DFT results

formula  symmetry  functional  largest atomic magnetic moment [μB]  saturation magnetisation μ_0M_s [T]  min(E_non-FM) − EFM [meV per magnetic atom]
OsI2F4  C2/m, #12  r2SCAN meta-GGA  1.21  0.15  1.3